compound & space group & theory & result \\
\hline
Ba2HoNbO6 & Fm-3m & DFT-r2SCAN & bulk-to-shear modulus ratio 1.72; longitudinal wave velocity 6.25 km s⁻¹; speed of sound (transverse waves) 3.58 km s⁻¹; mean sound speed 3.97 km s⁻¹; T_Debye 480 K; κ_L,min 1.2 W m⁻¹ K⁻¹ \\
MgPd6In(114) surface & I4mm, No. 107 & RPBE & H adsorption energy (RPBE) -0.50 eV \\